Computed values

compound	symmetry	case	method	remark	result	expt.
Bi2 Pb3 Se6	No. 166	-	DD-r²SCANH	-	calculated minimum vertical band gap 0.940 eV	-
C4 Cu1 Ga1 N4	No. 215	-0.75% strain applied along the [111] axis	HSE06	-	calculated minimum vertical band gap 4.785 eV	-
Al2 N3 Sc1	No. 119	-0.75% strain applied along the [100] axis	GAM	-	calculated minimum vertical band gap 2.567 eV	-
As1 Au1 Cs2	No. 63	under 6 GPa	TASK	-	calculated minimum vertical band gap 1.492 eV	-
MgZnS2	Pna21	+1% biaxial strain in the (001) plane	HISS	-	calculated minimum vertical band gap 4.464 eV	-
Si1 Sn1	No. 164	-	HSE06	doubtful	calculated minimum vertical band gap 0.898 eV	-
Ca1 O6 Pb2 Ti1	No. 99	biaxially strained by +0.75% in the (001) plane	GW (G₀W₀@PBE)	-	calculated minimum vertical band gap 2.427 eV	-
Al2 N5 Sc2 Y1	No. 160	-	evGW@r²SCAN	-	calculated minimum vertical band gap 2.396 eV	-
As1 Cd1 Na1(001) surface	No. 62	8.0 Å thin film	MVS	-	calculated minimum vertical band gap 1.072 eV	-
Cd1 S1 Te2 Zn2	No. 21	-	HISS	-	calculated minimum vertical band gap 1.231 eV	-
O6 S1 Sn1 Sr1	No. 149	-	LDA	-	calculated minimum vertical band gap 2.953 eV	-
Br1 Cs1 F2	No. 194	-	PBEsol	-	calculated minimum vertical band gap 3.121 eV	-
As1 Ru1 Te1	No. 14	-	HSE06	-	calculated minimum vertical band gap 1.850 eV	-
IrAsTe	Pmn21	-	PBE0-1/3	-	calculated minimum vertical band gap 3.232 eV	-
O1 Se1 Zr1	No. 129	-	HSE06	-	calculated minimum vertical band gap 1.393 eV	-
orthorhombic YInO₃	-	-	r²SCAN+rVV10	-	calculated minimum vertical band gap 3.398 eV	-
Al1 B7 N8	No. 156	biaxially strained by +0.5% in the (0001) plane	RS-DDH	-	calculated minimum vertical band gap 6.623 eV	-
Au1 H3 K1	No. 139	-	MS1	-	calculated minimum vertical band gap 2.274 eV	-
Al2 As3 In1	No. 44	+2% uniaxial deformation along [001], cell otherwise fixed	r2SCAN	-	calculated minimum vertical band gap 1.446 eV	-
wurtzite BAs	-	biaxially strained by +1% in the (101̄0) plane	GFN1-xTB (tight binding)	-	calculated minimum vertical band gap 2.515 eV	unstrained BAs (F-43m): smallest direct gap 4.12 eV (298 K, ellipsometry)
Cs1 N2 Sb1	No. 227	-	HSE06	-	calculated minimum vertical band gap 1.387 eV; median optical transition energy 7.870 eV	-
CsRbScInO4	P2/m	on the lattice of CsRbTlInO4	HSE06	-	calculated minimum vertical band gap 3.890 eV	-
LuNbO4	P4/nbm	-	PBEsol	-	calculated minimum vertical band gap 3.524 eV	-
CdSc2SnO6	R3	-	r²SCANh	-	calculated minimum vertical band gap 4.128 eV; median optical transition energy 9.263 eV	-